First-principles data

When Li₃NbO₄ (#13) is calculated with SOGGA11, the conduction-band effective mass is 1.82 m_e.
When O₅SZr (#62) is calculated with DFT-r2SCAN, the conduction-band effective mass is 1.30 m_e.
We ran r²SCAN+rVV10 on AmI₄Pb (#12) and found that its conduction-band effective mass is 0.51 m_e.
We ran DFT-r2SCAN on AsIn₂LiO₆ (#146) and found that its conduction-band effective mass is 0.30 m_e.
We ran r²SCAN+rVV10 on C₄₄H₃₀N₄ (#2) and found that its conduction-band effective mass is 4.80 m_e.
We ran HSE06+D3 on an isolated sheet of I₂Mg₂Se (#166) (N = 3 layers) and found that its conduction-band effective mass is 0.30 m_e.
We ran DFT-PBEsol on Y2GdScS6 (C2/m) and found that its conduction-band effective mass is 0.49 m_e.
When CdK₂Sb₂Sr (#115) (at the lattice parameters of Rb₂SrCdSb₂) is calculated with AK13, the conduction-band effective mass is 0.35 m_e.
We ran DFT-r2SCAN on ThNCl (P4/nmm) and found that its conduction-band effective mass is 0.72 m_e.
When AuBr₂Cs₂IRb₂ (#65) is calculated with r²SCAN+D3(BJ) (remark: doubtful), the conduction-band effective mass is 1.09 m_e.
When tetragonal O₃SnSr (uniaxial strain ε = -3.6% along [110]) is calculated with DFT-r2SCAN, the conduction-band effective mass is 0.31 m_e.
When Bi₂Hf₃Ni₄Sb₂ (#121) is calculated with DFT-r2SCAN, the conduction-band effective mass is 0.45 m_e.
When PaNCl (Pmmn) is calculated with r²SCAN+rVV10, the conduction-band effective mass is 3.00 m_e.
We ran r²SCAN+U+rVV10 on Co₅FeO₁₂ (#12) and found that its conduction-band effective mass is 2.60 m_e.
When C4H6N4O3S2 (P-1) (at 6 GPa) is calculated with r²SCAN+D3(BJ)-ATM, the conduction-band effective mass is 2.37 m_e.
When CaO₆Pb₂Pu (#14) is calculated with DFT-r2SCAN, the conduction-band effective mass is 10.00 m_e.
We ran r²SCAN+U on gaudefroyite (B₃CCa₄Mn₃O₁₅) and found that its conduction-band effective mass is 3.90 m_e.
We ran r²SCAN+rVV10 on AcRb₂S₄U (#10) and found that its conduction-band effective mass is 0.49 m_e.
We ran r²SCAN+rVV10 on KPbRbS₂ (#12) and found that its conduction-band effective mass is 0.59 m_e.
When Br₂CErY (#156) is calculated with r²SCAN+rVV10, the conduction-band effective mass is 0.50 m_e.
We ran r²SCAN+U on AlCoF₆ (#2) and found that its conduction-band effective mass is 47.00 m_e.
When Hg₄S₅Se₃Zn₄ (#1) is calculated with DFT-r2SCAN, the conduction-band effective mass is 0.09 m_e.
We ran r²SCAN+rVV10 on C₁₀H₈O₈Zn (#15) and found that its conduction-band effective mass is 3.90 m_e.
When LiNaPu₂S₄ (#63) is calculated with DFT-r2SCAN, the conduction-band effective mass is 26.00 m_e.
When HgNiPaSe₃ (#2) is calculated with r²SCAN+rVV10, the conduction-band effective mass is 3.10 m_e.
We ran r²SCAN+U on Mn3OF8 (P-1) and found that its conduction-band effective mass is 4.60 m_e.
We ran r²SCAN+rVV10 on BaBiLiSe₃ (#11) and found that its conduction-band effective mass is 0.33 m_e.
We ran r²SCAN+rVV10 on Br₃Cd₂F (#12) and found that its conduction-band effective mass is 0.36 m_e.
We ran DFT-r2SCAN on SrPtTeO6 (P312) and found that its conduction-band effective mass is 2.54 m_e.
When Cl₆PdPu (#12) is calculated with r²SCAN+rVV10, the conduction-band effective mass is 21.00 m_e.
When AuCu₂InSe₄Ti (#111) is calculated with AK13 (remark: doubtful), the conduction-band effective mass is 1.82 m_e.
When CdSb₂ (#96) is calculated with r²SCAN+rVV10, the conduction-band effective mass is 0.13 m_e.